SrCaGa2Sn2 [P63/mmc]
functional: r²SCAN
formation energy from the elements: -0.64 eV atom⁻¹

LaRu2IrB2 [Cmmm]
functional: r²SCAN
second-order elastic constant C11: 414 GPa
second-order elastic constant C12: 153 GPa
second-order elastic constant C13: 139 GPa
second-order elastic constant C22: 419 GPa
second-order elastic constant C23: 139 GPa
second-order elastic constant C33: 395 GPa

LaTaO4(100) covered by Fe3Si(110)
functional: r2SCAN+rVV10 with HSE06 band edges
remark: this method failed a lab check: a barrier's change between two metals on one substrate
n-type SBH: 0.60 eV
p-type SBH: 4.39 eV

MgH2(100)/hexagonal MoTe2(0001) interface
functional: r2SCAN+rVV10
ideal work of separation (W_sep): 0.230 J/m2
d_min (film–substrate): 3.06 Å
interfacial dipole: 0.171 eV

In2Si2O7 [C2/m]
functional: GGA-PBEsol
compression modulus: 162 GPa

MnRh2O6 [P4_2/mnm]
functional: r2SCAN+U
plasma energy ħω_p: 0.83 eV
r.m.s. Fermi speed: 1.25 ×10⁵ m/s
figure of merit ρ_0λ: 100 ×10⁻¹⁶ Ω m²
min. plasma freq.: 0.74 eV
max. plasma freq.: 0.87 eV
product of bulk resistivity and mean free path (ρ_0λ) along the optimal axis: 93.8 ×10⁻¹⁶ Ω m²

PbY2I2 [R-3m]
functional: r2SCAN+rVV10
theoretical minimum direct band gap: 0.78 eV
theoretical band gap in the presence of spin-orbit coupling: 0.00 eV

La2Ir3Pd2B4 [Fmmm]
functional: r²SCAN
absorption cross section per particle volume (C_abs/V) for a small sphere immersed in water, 400 to 700 nm: 15 μm²/μm³
absorption cross section per particle volume (C_abs/V) for a small sphere immersed in water, 700 to 1350 nm: 6.2 μm²/μm³

K2MoBr4Cl2 [C2/m]
functional: r2SCAN+U+rVV10
principal component of the electric field gradient at the potassium site: -0.54 ×10²¹ V/m²
K-site field-gradient asymmetry parameter: 0.15
absolute value of eQV_zz/h at the potassium nucleus: 0.782 MHz
highest-frequency K NQR line: 0.392 MHz
principal component of the electric field gradient at the molybdenum site: -13.1 ×10²¹ V/m²
Mo-site field-gradient asymmetry parameter: 0.56

Ta4Cu3 [P6/mmm]
functional: r²SCAN
reflectivity for light of wavelength 450 nm: 59 %
reflectivity for light of wavelength 550 nm: 53 %
reflectivity for light of wavelength 633 nm: 53 %
reflectivity for light of wavelength 650 nm: 54 %

Ag3TaF8 [C2/c]
functional: r²SCAN
theoretical band-gap energy: 2.67 eV

rhombohedral Ga2O3(0001) grown on InF3(0001)
functional: r2SCAN+rVV10 with HSE06 band edges
VBO (film relative to the substrate): 2.76 eV
CBO (film relative to the substrate): 0.96 eV

CaPdO3(130) [Cmcm]
functional: r2SCAN+rVV10
specific surface energy: 1.53 J/m2

AlSb(110) covered by V3B4(001)
functional: r2SCAN+rVV10 with HSE06 band edges
remark: this method failed a lab check: a barrier's change between two metals on one substrate
n-type SBH: 1.06 eV
p-type SBH: 0.49 eV

TlGdTe2 [R-3m]
functional: r2SCAN+rVV10
average on-site harmonic force constant for thallium: 25 N/m
average on-site harmonic force constant for gadolinium: 94 N/m
average on-site harmonic force constant for tellurium: 70 N/m

CaAgPaS4 [Imma]
functional: HSE
theoretical minimum direct band gap: 2.78 eV
theoretical band gap in the presence of spin-orbit coupling: 2.60 eV
theoretical SOC-corrected minimum direct gap: 2.65 eV

Li2MgI4 [Cmmm], neutral lithium-site vacancy, 42 atoms/cell
functional: AM05
theoretical widest DOS gap near the Fermi level E_F: 3.432 eV
theoretical energy gap between occupied and unoccupied states: 0.000 eV

MgCuTeF [P4/nmm]
functional: GGA-PBEsol
remark: without LO-TO splitting
highest phonon wavenumber at q = 0 (without LO–TO splitting): 297 cm^-1

BiScO3 [P21/c]
functional: r²SCAN
Bi root mean square displacement (1D RMSD) at 298 K: 0.087 Å
Sc root mean square displacement (1D RMSD) at 298 K: 0.077 Å
O root mean square displacement (1D RMSD) at 298 K: 0.094 Å

Sr2YCo2GaO7 [Ima2]
functional: r2SCAN+U
electron effective mass m*: 0.73 mₑ

Rb2RaTa2O7 [I4/mmm]
functional: HSE
theoretical minimum direct band gap: 3.73 eV
theoretical band gap in the presence of spin-orbit coupling: 3.33 eV
theoretical SOC-corrected minimum direct gap: 3.51 eV

LiMnVO4 [Cmcm]
functional: r2SCAN+U
modulus of rigidity: 48 GPa
elastic modulus (E): 125 GPa

La9In3N2 [P-3m1]
functional: r²SCAN
plasma energy ħω_p: 2.50 eV
r.m.s. Fermi speed: 3.36 ×10⁵ m/s
figure of merit ρ_0λ: 27.9 ×10⁻¹⁶ Ω m²
min. plasma freq.: 2.37 eV
max. plasma freq.: 2.75 eV
product of bulk resistivity and mean free path (ρ_0λ) along the optimal axis: 23.4 ×10⁻¹⁶ Ω m²

Hf3TiRh2 [P4/mmm]
functional: PET-MAD-S 1.6 (machine-learned potential)
lowest q = 0 optical phonon frequency ν_opt (minus sign if imaginary): 63.96 cm^-1

Mn-doped Cu
functional: r²SCAN
SFE change per unit solute content: -0.413 mJ/m² per at.%
stacking fault energy (SFE) of the pure host: 51.1 mJ/m²
solute-induced volume change ΔV per solute atom: 3.48 Å3

stannite Cu2CoSnSe4
functional: r²SCAN
site-averaged Co spin moment (incl. induced contributions): 2.89 Bohr magnetons

Si16S31 [P1]
functional: HSE
theoretical band-gap energy: 2.98 eV

Rb2Sb2Al2O7 [P-3m1], hydrogen-for-oxygen substitution (5-fold site), 1 in every 14 substituted
functional: TASK
total magnetization of the cell: 1.003 Bohr magnetons
max. atomic spin moment m_s: 0.343 Bohr magnetons

a-N18.18O45.45Si36.36, interstitial chlorine atom
functional: HSE
remark: this method failed its lab check in oxides; a learned potential made the glass; HSE06 spreads holes too much in silica
SD of the (+1/0) level above E_V over sites: 0.36 eV
SD of the (0/-1) level above E_V over sites: 0.36 eV

AgGaAl4S8 [F-43m]
functional: r²SCAN
density ρ: 3.46 g/cm3
energy relative to competing phases: 25 meV per atom
cohesive energy (E_coh): 4.17 eV atom⁻¹

Rb3K3Se2S4 [P-62m]
functional: HSE
theoretical minimum direct band gap: 2.24 eV
theoretical band gap in the presence of spin-orbit coupling: 1.92 eV

C23H24Cl2CoN5O2P [P1]
functional: r2SCAN+rVV10
formation energy from the elements: -0.17 eV atom⁻¹